| Compound | Space group | Case | Theory | Remark | Result |
|---|---|---|---|---|---|
| Na2Sr2US6 | C2/m, no. 12 | - | r²SCAN+rVV10 shifted to the HSE06 gap | - | refractive index at 6° from [001] at a wavelength of 589 nm 2.34; refractive index at 589 nm for light polarized almost perpendicular to the bc plane 2.42; b-axis refractive index at 589 nm 2.48 |
| K2Ba2BiSb | P-4m2, no. 115 | biaxial ε_∥ = -2.25%, (100) plane | DFT-PBEsol | - | strain energy E_s 5.036 meV atom⁻¹; average in-plane stress (tensile positive) -0.796 GPa |
| Na4ScRh3O8 | R-3m | - | DFT-r2SCAN | - | Sc-site V_zz 2.52 ×10²¹ V/m²; Sc quadrupolar asymmetry parameter η_Q 0.00; modulus of the scandium nuclear quadrupole coupling e²Qq/h 13.4 MHz; highest NQR transition frequency for Sc 2.87 MHz; Rh-site V_zz -2.15 ×10²¹ V/m²; Rh quadrupolar asymmetry parameter η_Q 0.34 |
| GaTi2SiN5 | C2/c, no. 15 | - | DFT-r2SCAN | - | volumetric mass density 4.63 g/cm3; formation energy ΔE_cp relative to the most competing phases 94 meV atom⁻¹ |
| CuTe5 | Cmcm, no. 63 | - | rev-vdW-DF2 | - | volumetric mass density 6.68 g/cm3; formation energy ΔE_cp relative to the most competing phases 52 meV atom⁻¹; electronic DOS g(E_F) 0.48 per eV per atom |
| Li3Au | Fm-3m | - | DFT-r2SCAN | - | E_form -0.39 eV atom⁻¹ |
| potassium auride (KAu) | Pm-3m, no. 221 | - | DFT-r2SCAN | - | N_5d(E_F) of Au in states/(eV·Au atom) 0.00 |
| LaSb3Te6 | P2_1/m, no. 11 | Pm incorporated on the La sublattice, at the defect's most favorable μ limit | r²SCAN+rVV10 with HSE06 band edges | - | energy of defect formation with the Fermi level at the gap centre -0.08 eV |
| Ag4Cu3F10 | I4/mmm, no. 139 | - | PBEsol+U | - | band center of the strongest IR absorption 170 cm⁻¹; intensity of the strongest infrared line 723 km/mol; total IR intensity 3743 km/mol; frequency of the highest polar LO mode 542 cm⁻¹ |
| LaBiO3 | R3c, no. 161 | n-type carriers | HSE06 + SOC | - | peak relaxation-time-normalized power factor at room temperature 19 ×10¹⁰ W/(m K² s); peak relaxation-time-normalized power factor at 600 K 34 ×10¹⁰ W/(m K² s); peak relaxation-time-normalized power factor at 900 K 41 ×10¹⁰ W/(m K² s) |
| Fe2Pd3CuAl6 | P4/mmm, no. 123 | double counting: fixed, bands: pbesol, kelvin: 600 | PBEsol+DMFT at 600 K with a fixed double counting, paramagnetic | - | band gap of the paramagnetic state from DMFT 0.0 eV; DMFT quasiparticle mass enhancement m*/m_b 1.26; DMFT Sommerfeld coefficient C_el/T per formula unit 13.4 mJ/(mol K²); largest long-time local moment (z component, paramagnetic DMFT) 0.29 Bohr magnetons; largest equal-time local moment ⟨m_z²⟩^(1/2) from dynamical mean-field theory (DMFT) 1.65 Bohr magnetons |
| KNaCdSnS4 | I-4 | - | PET-MAD-S 1.6 (machine-learned potential) | - | E_form -1.03 eV atom⁻¹ |
| TaNbGe | Pnma, no. 62 | - | DFT-r2SCAN | - | ratio of absorption cross-section to particle volume for a small sphere suspended in water at wavelengths of 400 to 700 nm 12 μm²/μm³; ratio of absorption cross-section to particle volume for a small sphere suspended in water at wavelengths of 700 to 1350 nm 4.2 μm²/μm³ |
| Zn2SeTe | P3m1, no. 156 | - | MACE-MPA-0 (machine-learned potential) | - | average volume per atom 26.8 Å3/atom |
| Ba3S4I2 | C2/c, no. 15 | - | r²SCAN+rVV10 and r²SCAN | - | Fröhlich electron-phonon coupling parameter for holes 4.96; binding energy of the hole polaron 101 meV; effective LO phonon energy ħω_LO 19 meV |
| Sr2Pb2CuFeO6 | Pnc2 | - | r²SCAN+U | - | average Bader volume per Sr atom 16.3 Å³; average Bader volume per Pb atom 23.5 Å³; average Bader volume per Cu atom 16.1 Å³; average Bader volume per Fe atom 7.4 Å³; average Bader volume per O atom 13.9 Å³ |
| NaInSb2 | P-42_1m, no. 113 | temperature: 600, bands: hse06, carriers: electrons, doping: 19 | strained cells' stresses (r²SCAN+rVV10) | - | AMSET input longitudinal modulus 41 GPa |
| Ca6AuZn5 | Cmmm, no. 65 | - | DFT-r2SCAN | - | unscreened Drude ħω_p 5.18 eV; lowest principal unscreened plasma frequency 4.84 eV; lowest-energy plasmon 11.53 eV; −ε_1/ε_2 at 633 nm 0.98; solar absorptance of an opaque sample 28 %; daylight transmittance of a 10 nm film 46 % |
| PSe | C2/m, no. 12 | - | r²SCAN+rVV10 | - | average volume per atom 25.1 Å3/atom |
| VFe4Co | P4/mmm, no. 123 | - | DFT-r2SCAN | - | V-site V_zz 0.94 ×10²¹ V/m²; V quadrupolar asymmetry parameter η_Q 0.00; modulus of the vanadium nuclear quadrupole coupling e²Qq/h 1.19 MHz; highest NQR transition frequency for V 0.255 MHz; Co-site V_zz -0.86 ×10²¹ V/m²; Co quadrupolar asymmetry parameter η_Q 0.00 |
| C16H38Br2N2O2 | P-1, no. 2 | - | r²SCAN+rVV10 | - | elastic constant C45 3.6 GPa; elastic constant C46 2.4 GPa; elastic constant C56 5.7 GPa |
| Ni2InGe | P21/m | - | DFT-r2SCAN | - | imaginary dielectric function ε_2 (interband only) at 3 eV 13; imaginary dielectric function ε_2 (interband only) at 5 eV 8.6 |
| HfV8W3 | P3m1, no. 156 | - | TM | - | calculated bandgap energy 0.00 eV |
| AgBiF4 | I4_1/amd, no. 141 | - | DFT-r2SCAN | - | Ag-site V_zz 1.54 ×10²¹ V/m²; Ag quadrupolar asymmetry parameter η_Q 0.00; Bi-site V_zz -4.04 ×10²¹ V/m²; Bi quadrupolar asymmetry parameter η_Q 0.00; modulus of the bismuth nuclear quadrupole coupling e²Qq/h 41.2 MHz; highest NQR transition frequency for Bi 6.87 MHz |
| GdMgPd | P-62m | - | DFT-r2SCAN | - | maximum ρλ over the transport axes 24.9 ×10⁻¹⁶ Ω m²; transport spin polarization P_t 7 % |
| walstromite (BaCa2Si3O9) | - | at a temperature of 600 K | DFT-r2SCAN | - | median mean free path of heat-carrying phonons 11 nm; κ-weighted median phonon speed 2.9 km s⁻¹; median phonon scattering time for heat-carrying modes 3.2 ps |
| KNaAl2Si2 | P4mm, no. 99 | neutral Na vacancy defect, 48-site supercell | mBEEF | doubtful | cell spin magnetic moment 0.480 Bohr magnetons; largest atomic spin magnetic moment 0.024 Bohr magnetons |
| NaBi3O2(PO4)2 | P1, no. 1 | - | DFT-r2SCAN | - | ΔE_hull 0.0 meV atom⁻¹; cohesive energy of the solid 4.68 eV atom⁻¹; volumetric mass density 6.42 g/cm3; spin-orbit-corrected formation energy per atom -1.893 eV atom⁻¹ |
| Al5GaN5As | P1, no. 1 | (001)-plane biaxial strain: +2.4%, cell clamped out of plane | DFT-r2SCAN | - | calculated minimum direct energy gap 1.313 eV |
| MgSbO3 | R3 | - | Boltzmann equation in r²SCAN | - | mean fractional phonon linewidth at room temperature from r²SCAN Boltzmann transport calculations 22.00 % |
| Bi3InO7 | C222_1, no. 20 | - | HSE06 + SOC | - | intrinsic a-axis conductivity normalised by the relaxation time τ at room temperature 0.0075 ×10¹⁸ per Ω m s; intrinsic a-axis conductivity normalised by the relaxation time τ at 600 K 0.86 ×10¹⁸ per Ω m s; intrinsic a-axis conductivity normalised by the relaxation time τ at 900 K 4.4 ×10¹⁸ per Ω m s; ratio of b-axis electrical conductivity to relaxation time at room temperature without doping 0.0013 ×10¹⁸ per Ω m s; ratio of b-axis electrical conductivity to relaxation time at 600 K without doping 0.12 ×10¹⁸ per Ω m s; ratio of b-axis electrical conductivity to relaxation time at 900 K without doping 0.55 ×10¹⁸ per Ω m s |
| MgSc2Cd | P4/mmm, no. 123 | fixed MgSc2In cell | DFT-PBEsol | - | resistivity ρ at 300 K 31.7 μΩ-cm |